Computed values

Formula, Space group, Case, Functional, Remark, Result, expt.
PrCuZn, Pnma, -, "r²SCAN, harmonic", -, band-edge frequency ratio f_upper/f_lower of the first phononic bandgap calculated with r2SCAN (1 if no gap exists) 1; zero-point energy E_ZP from r2SCAN phonons 20.9 meV per atom; r²SCAN-calculated S_vib at 298 K 127.2 J/(mol K), -
orthorhombic Gd1 Na1 O6 Ti2, No. 31, -, "a learned potential, harmonic, at constant volume, without any electrons' part, on a structure that the potential relaxed and DFT didn't", -, MLIP harmonic C_V(298 K) 193 J/(mol K), -
orthorhombic Mg1 Se2 Zn1, No. 31, -, "r²SCAN+rVV10, harmonic, at constant volume", -, "molar heat capacity at constant volume at 298 K (harmonic, r²SCAN) 92.8 J/(mol K)", -
VCo3, P63/mmc, -, DFT-r2SCAN, -, ΔE_hull 35 meV per atom; cohesion energy 4.76 eV atom⁻¹; total DOS at the Fermi energy 0.73 per eV per atom; bare electronic specific heat coefficient γ 6.88 mJ/(mol K²); ρ_calc 8.71 g/cm^3, -
hexagonal Co1 Ga2 Hf3 Zr3, No. 189, -, DFT-r2SCAN, -, ΔE_hull 62 meV per atom; cohesion energy 5.55 eV atom⁻¹; total DOS at the Fermi energy 0.92 per eV per atom; bare electronic specific heat coefficient γ 19.53 mJ/(mol K²); ρ_calc 9.58 g/cm^3; formation energy per atom including spin-orbit coupling -0.376 eV atom⁻¹, -
tetragonal Ir1 Nb3 Rh2, No. 123, -, DFT-r2SCAN, -, ΔE_hull 41 meV per atom; cohesion energy 6.72 eV atom⁻¹; total DOS at the Fermi energy 0.79 per eV per atom; bare electronic specific heat coefficient γ 11.22 mJ/(mol K²); ρ_calc 11.93 g/cm^3; formation energy per atom including spin-orbit coupling -0.497 eV atom⁻¹, -
orthorhombic Ba1 Ge1 O4 Pb1, No. 19, -, DFT-r2SCAN, -, isochoric molar heat capacity at 50 K 43.4 J/(mol K); isochoric molar heat capacity at 100 K 81.9 J/(mol K); isochoric molar heat capacity at 200 K 121.8 J/(mol K); isochoric molar heat capacity at 298 K 142.1 J/(mol K); isochoric molar heat capacity at 600 K 163.8 J/(mol K); isochoric molar heat capacity at 1000 K 170.8 J/(mol K), -
PtSeS, P3m1, -, r²SCAN+rVV10, -, S_vib at 50 K 7.8 J/(mol K); S_vib at 100 K 25.5 J/(mol K); S_vib at 200 K 60.9 J/(mol K); S_vib at 298 K 86.7 J/(mol K); S_vib at 600 K 136.5 J/(mol K); S_vib at 1000 K 174.3 J/(mol K), -
trigonal Bi2 Po5 Sn2, No. 164, -, r²SCAN+rVV10, -, cohesion energy 2.85 eV atom⁻¹; total DOS at the Fermi energy 0.002 per eV per atom; bare electronic specific heat coefficient γ 0.045 mJ/(mol K²); ρ_calc 8.84 g/cm^3; formation energy per atom including spin-orbit coupling -0.077 eV atom⁻¹, -
rhombohedral Ga1 Hg1 Sb1 Te1, No. 160, -, "r²SCAN+rVV10, harmonic", -, "highest r2SCAN phonon frequency 215 cm^-1; r²SCAN-calculated S_vib at 298 K 184.0 J/(mol K); phonon ω_min (r2SCAN, negative if imaginary, else 0) 0 cm^-1; RMS displacement of Te along one axis at 0 K (r2SCAN) 0.0423 Å; average vibrational frequency of Te (r2SCAN) 113 cm^-1; r²SCAN average force constant of tellurium 112 N/m", -
rhombohedral Bi6 O12 Os1, No. 148, -, DFT-r2SCAN, -, ΔE_hull 9 meV per atom; cohesion energy 4.20 eV atom⁻¹; total DOS at the Fermi energy 0.14 per eV per atom; bare electronic specific heat coefficient γ 6.5 mJ/(mol K²); ρ_calc 9.38 g/cm^3; formation energy per atom including spin-orbit coupling -1.111 eV atom⁻¹, -
hexagonal Nb3 Se6 Ti1, No. 182, -, DFT-r2SCAN, -, ΔE_hull 0.0 meV per atom; cohesion energy 5.07 eV atom⁻¹; total DOS at the Fermi energy 0.06 per eV per atom; bare electronic specific heat coefficient γ 1.5 mJ/(mol K²); ρ_calc 6.41 g/cm^3, -
tetragonal Cu1 Pd2 Sc1, No. 123, -, PET-OMAD-S (machine-learned potential), -, lowest zone-center optical phonon frequency (negative if imaginary) 137.8 cm^-1; mean coefficient of linear thermal expansion at T = 300 K 12.87 ×10⁻⁶ K⁻¹; Grüneisen γ(300 K) 2.066; heat capacity at constant pressure (300 K) 96.88 J/(mol K); entropy at 298.15 K 133.96 J/(mol K), -
amorphous In77Zn23 oxide, -, -, r²SCAN+rVV10, a learned potential made the glass, phonon entropy at 300 K 2.75 k_B per atom; phonon zero-point energy 58.9 meV per atom, -
rhombohedral Ca1 F2 Sr1, No. 166, -, DFT-r2SCAN, -, ΔE_hull 81 meV per atom; cohesion energy 4.51 eV atom⁻¹; total DOS at the Fermi energy 0.18 per eV per atom; bare electronic specific heat coefficient γ 1.72 mJ/(mol K²); ρ_calc 2.99 g/cm^3, -
chalcopyrite ZnSnAs2, -, -, r²SCAN+rVV10, -, S_vib at 50 K 19.6 J/(mol K); S_vib at 100 K 52.8 J/(mol K); S_vib at 200 K 106.8 J/(mol K); S_vib at 298 K 143.2 J/(mol K); S_vib at 600 K 210.8 J/(mol K); S_vib at 1000 K 261.6 J/(mol K), standard entropy = 163.7 J/(mol K)
orthorhombic Cu1 Mg4 Sr1, No. 51, -, DFT-r2SCAN, -, ΔE_hull 24 meV per atom; cohesion energy 2.17 eV atom⁻¹; total DOS at the Fermi energy 0.48 per eV per atom; bare electronic specific heat coefficient γ 6.78 mJ/(mol K²); ρ_calc 2.79 g/cm^3, -
orthorhombic Ni4 Pd5, No. 71, -2% uniaxial deformation along [100], PBEsol+DMFT, -, electronic heat capacity coefficient 140.58 mJ/(mol K²), -
amorphous tin indium tungsten oxide (Sn0.47In0.44W0.09O1.87), -, -, r²SCAN+rVV10, a learned potential made the glass, phonon entropy at 300 K 2.51 k_B per atom; phonon zero-point energy 66.3 meV per atom, -
orthorhombic Cd2 La1 Rh1, No. 63, -, PBEsol+DMFT, -, electronic heat capacity coefficient 5.792 mJ/(mol K²), -
rhombohedral Al1 O3 Ru1, No. 148, -, PBEsol+DMFT, -, electronic heat capacity coefficient 19.405 mJ/(mol K²), -
orthorhombic Al1 La1 Rh1, No. 62, -, DFT-r2SCAN, -, ΔE_hull 17 meV per atom; cohesion energy 5.17 eV atom⁻¹; total DOS at the Fermi energy 0.57 per eV per atom; bare electronic specific heat coefficient γ 4.05 mJ/(mol K²); ρ_calc 7.10 g/cm^3, -
rhombohedral Cr1 Ta12, No. 166, -, PBEsol+DMFT, -, electronic heat capacity coefficient 23.09 mJ/(mol K²), -
LaZr2Cu, P4mm, -, DFT-r2SCAN, -, ΔE_hull 80 meV per atom; cohesion energy 4.82 eV atom⁻¹; total DOS at the Fermi energy 0.70 per eV per atom; bare electronic specific heat coefficient γ 6.60 mJ/(mol K²); ρ_calc 6.78 g/cm^3, -